Formula & Symmetry & Theory & Remark & Result \\
\hline
Co₂FeAl(111) contact on LaNbO₄(221̄) & - & r²SCAN+rVV10 with HSE06 band edges & this method failed a lab check: a barrier's change between two metals on one substrate & n-type Schottky barrier height 1.39 eV; p-type Schottky barrier height 3.88 eV \\
hexagonal PrNi₅ & P6/mmm & r²SCAN+D4 & 4f moments left out & total magnetic moment per atom 0.3 Bohr magnetons per atom \\
rhombohedral CsGdS₂ & R3̄m & r²SCAN+rVV10 and HSE06 & - & static relative permittivity 12 \\
tetragonal Ba₄SnS₅ & I4 & r²SCAN+rVV10 and r²SCAN & - & frequency of the strongest IR mode 117 cm-1; IR intensity of the most intense mode 1247 km/mol; combined IR intensity of all vibrational modes 4245 km/mol; largest ωLO among the polar modes 285 cm-1 \\
orthorhombic Sr₃Rh₂Sn₇ & Cmmm & r2SCAN meta-GGA & - & mean Bader basin volume V_Bader of Sr 19.8 Å³; mean Bader basin volume V_Bader of Rh 24.6 Å³; mean Bader basin volume V_Bader of Sn 30.0 Å³ \\
a-HfO₂/Tc₃Sb interface & - & r²SCAN with HSE06 band edges & a learned potential made the glass; doubtful & p-type Schottky barrier height 3.467 eV \\
C12H28Cd3N30O2 & C2 & r²SCAN+rVV10 & - & m*_DOS (electrons) 3.2 m_e; conduction band effective density of states Nc at room temperature 1.4e+20 cm^-3; energy separation between the two lowest conduction bands 0.81 eV; hole effective mass 28 m_e; mdh* 16 m_e; effective density of states at the valence band edge at room temperature 1.6e+21 cm^-3 \\
delafossite CoPdO2 & R-3m & r²SCAN, with independent particles & - & extinction coefficient k of the film at 193 nm 1.54; refractive index n of the film at 193 nm 1.67; thickness for OD 3 at 193 nm 70 nm \\